Simulation summary

Ta₅Sr₃O₁₅ in P4/mmm was studied in r2SCAN, where its unit cell volume equals 313.0 Å³, its number of atoms in the cell equals 23 and its volume per atom equals 13.61 Å³.